Computed values

When Zn2Te3O8 (C2/c, No. 15) is calculated with derived from HSE06, and from the study of self-trapping (r²SCAN, with the carrier's self-interaction removed), with any spin-orbit correction, the calculated band gap, with any spin-orbit shift, less the depth of the self-trapped hole's level is 2.91 eV.
We ran derived from HSE06, and from the study of self-trapping (r²SCAN, with the carrier's self-interaction removed), with any spin-orbit correction on ZnBeO2 (I-42d, No. 122) and found that its calculated band gap, with any spin-orbit shift, less the depth of the self-trapped hole's level is 3.67 eV.